DFT results

Within PBEsol, Ge2ZrSiO6 [Pmm2] is found to have a unit cell volume (Z = 1) of 121.4 Å³.
Within vdW-DF-cx, rhenium sulfide selenide [P-1] is found to have a unit cell volume of 467.3 Å³, a number of formula units Z of 8 and a volume per atom of 19.47 Å³.
Within PBEsol, CaIrSi3 [I4mm] is found to have a unit cell volume (10 atoms) of 170.9 Å³ and a volume per atom of 17.09 Å³.
IrAl3 [P6_3/mmc] was studied in r2SCAN, where its unit cell volume equals 122.1 Å³ and its number of formula units Z equals 2.
Within r²SCAN+rVV10, potassium calcium chloride [Pnma] is found to have a unit cell volume of 557.2 Å³ and a number of formula units Z of 4.
Ca2TlInBr5Cl [P1] was studied in r2SCAN, where its unit cell volume (10 atoms) equals 342.4 Å³.
Within r2SCAN, PoAlGaTe4 [I-4] is found to have a unit cell volume (Z = 2) of 472.9 Å³.
Within r2SCAN, SrRuS2 [R-3m] is found to have a unit cell volume (hexagonal axes, 12 atoms) of 226.7 Å³.